magnesium orthovanadate [No. 64]
functional: GGA-PBEsol
unit cell volume (Z = 4): 573.0 Å³
volume per atom: 11.02 Å³

Ba$_2$F$_6$Mn [No. 139]
functional: HSE
unit cell volume (18 atoms): 289.3 Å³

GaInLa$_2$Pd$_4$ [No. 164]
functional: r²SCAN
unit cell volume: 170.9 Å³
number of formula units Z: 1

Ga$_3$Sr [No. 166]
functional: GGA-PBEsol
unit cell volume (hexagonal axes, Z = 3): 275.1 Å³

Ag$_2$Cu$_4$GaSn [No. 38]
functional: GGA-PBEsol
unit cell volume (16 atoms): 231.7 Å³

Bi$_2$Ir [No. 58]
functional: r2SCAN+rVV10
unit cell volume: 150.1 Å³
number of atoms in the cell: 6

CsCu$_4$Ni$_{20}$Ta$_4$Te$_4$ [No. 123]
functional: r2SCAN+rVV10
unit cell volume (33 atoms): 518.1 Å³
volume per atom: 15.70 Å³

Au$_2$BePt$_2$ [No. 194]
functional: r²SCAN
unit cell volume: 148.7 Å³
number of atoms in the cell: 10

NbW2S3Te2Se [Cm]
functional: r2SCAN+D3(BJ)
unit cell volume (18 atoms): 386.7 Å³
volume per atom: 21.49 Å³

La$_5$P$_4$Se [No. 71]
functional: r2SCAN+rVV10
unit cell volume: 554.2 Å³
number of formula units Z: 2

As$_3$In$_4$P [No. 115]
functional: PBE+D3(BJ)
unit cell volume (8 atoms): 224.3 Å³
volume per atom: 28.04 Å³

Au$_2$MgS$_4$ [No. 88]
functional: GGA-PBEsol
unit cell volume: 526.8 Å³
number of formula units Z: 4

In2AlN2As [P3m1]
functional: GGA-PBEsol
unit cell volume: 208.1 Å³
number of formula units Z: 2

C$_3$NZr$_4$ [No. 166]
functional: PET-OMAD-S (machine-learned potential)
unit cell volume (hexagonal axes): 299.8 Å³
number of formula units Z: 3

selenium monosulfide [No. 5]
functional: vdW-DF-cx
unit cell volume: 270.5 Å³
number of formula units Z: 6

W4Ru6NiPt [P1]
functional: HSE
unit cell volume (12 atoms): 169.7 Å³